We ran r²SCAN on Ag2BiScSe4 (space group P2/m) and found that its C11 is 75.7 GPa, its C12 is 45.1 GPa, its C13 is 52.8 GPa, its C22 is 110 GPa, its C23 is 49.9 GPa and its C33 is 101 GPa.
We ran r²SCAN on CuZn2GaS4 (space group I-42m) and found that its C11 is 112 GPa, its C12 is 66.5 GPa, its C13 is 67.3 GPa, its C33 is 114 GPa, its C44 is 51.7 GPa and its C66 is 52.4 GPa.
We ran r²SCAN+U on Ca2TiNbO6 (space group #11) and found that its C44 is 93.2 GPa, its C55 is 97.1 GPa, its C66 is 76.7 GPa, its C15 is 3.3 GPa, its C25 is -3.1 GPa and its C35 is -3.3 GPa.
We ran r²SCAN on SrLa2Au (space group #99) and found that its C11 is 57.3 GPa, its C12 is 13.3 GPa, its C13 is 14.4 GPa, its C33 is 38.3 GPa, its C44 is 15.3 GPa and its C66 is 13.3 GPa.
When C12H6N18ORb2 (space group #15) is calculated with r²SCAN+rVV10, the C11 is 43.6 GPa, the C12 is 23.0 GPa, the C13 is 16.3 GPa, the C22 is 22.1 GPa, the C23 is 16.0 GPa and the C33 is 24.4 GPa.
When Ba2CaSn2Sb4 (space group #12) is calculated with r²SCAN+rVV10, the C44 is 9.1 GPa, the C55 is 15.3 GPa, the C66 is 16.0 GPa, the C15 is 2.1 GPa, the C25 is 1.7 GPa and the C35 is -2.2 GPa.
When TaNb2Sb (space group #40) is calculated with r²SCAN, the C44 is 125 GPa, the C55 is 73.0 GPa and the C66 is 72.9 GPa.
When BaHf(PO4)2 (space group C2/m) is calculated with r²SCAN, the C44 is 45.7 GPa, the C55 is 31.1 GPa, the C66 is 44.0 GPa, the C15 is -13.6 GPa, the C25 is -17.7 GPa and the C35 is -6.4 GPa.
When Ca5In2As6 (space group #55) is calculated with r²SCAN+rVV10, the C11 is 104 GPa, the C12 is 22.6 GPa, the C13 is 25.2 GPa, the C22 is 99.2 GPa, the C23 is 34.3 GPa and the C33 is 113 GPa.
When Na4VO4(OH) (space group #62) is calculated with r²SCAN, the C44 is 29.5 GPa, the C55 is 22.3 GPa and the C66 is 32.7 GPa.
When Ca3WN4 (space group #31) is calculated with r²SCAN, the C11 is 147 GPa, the C12 is 102 GPa, the C13 is 71.6 GPa, the C22 is 150 GPa, the C23 is 69.0 GPa and the C33 is 78.3 GPa.
When MoPt8 (space group #139) is calculated with r²SCAN, the C11 is 383 GPa, the C12 is 204 GPa, the C13 is 237 GPa, the C33 is 369 GPa, the C44 is 108 GPa and the C66 is 68.5 GPa.
When Cr2TiSe6 (space group #12) is calculated with r²SCAN+rVV10, the C11 is 46.7 GPa, the C12 is 23.2 GPa, the C13 is 40.6 GPa, the C22 is 95.4 GPa, the C23 is 26.2 GPa and the C33 is 59.4 GPa.
When Ag5O2(PO4)2 (space group #2) is calculated with r²SCAN, the C45 is 4.3 GPa, the C46 is 0.1 GPa and the C56 is -6.5 GPa.
We ran r²SCAN on LaScS3 (space group #62) and found that its C44 is 31.1 GPa, its C55 is 42.8 GPa and its C66 is 49.7 GPa.
When Mg4SnN4 (space group P-1) is calculated with r²SCAN, the C45 is 11.4 GPa, the C46 is -1.7 GPa and the C56 is -6.9 GPa.
When La2Mg3Pd2Al (space group #8) is calculated with r²SCAN, the C46 is 4.6 GPa.
We ran r²SCAN on Ti3Co2In3 (space group P-62m) and found that its C11 is 225 GPa, its C12 is 81.0 GPa, its C13 is 69.4 GPa, its C33 is 206 GPa and its C44 is 74.4 GPa.
We ran r²SCAN on PdCu4 (space group #84) and found that its C11 is 221 GPa, its C12 is 126 GPa, its C13 is 153 GPa, its C33 is 201 GPa, its C44 is 81.0 GPa and its C66 is 61.8 GPa.
When NbZnGa2 (space group #119) is calculated with r²SCAN, the C11 is 223 GPa, the C12 is 146 GPa, the C13 is 56.7 GPa, the C33 is 239 GPa, the C44 is 87.1 GPa and the C66 is 157 GPa.
When La4IrTeSe2 (space group P2/m) is calculated with r²SCAN+rVV10, the C46 is 18.4 GPa.
We ran r²SCAN+rVV10 on BaCu2Sb2Se6 (space group P-1) and found that its C44 is 13.0 GPa, its C55 is 13.4 GPa, its C66 is 5.0 GPa, its C14 is 0.4 GPa, its C15 is 2.8 GPa and its C16 is 3.1 GPa.
We ran r²SCAN+rVV10 on AgTeSe3 (space group #12) and found that its C44 is 1.9 GPa, its C55 is 27.6 GPa, its C66 is 2.9 GPa, its C15 is -7.0 GPa, its C25 is -1.5 GPa and its C35 is 10.0 GPa.
When RhAu2Zn6 (space group #12) is calculated with r²SCAN, the C44 is 82.1 GPa, the C55 is 44.4 GPa, the C66 is 64.3 GPa, the C15 is 2.7 GPa, the C25 is 11.2 GPa and the C35 is -8.8 GPa.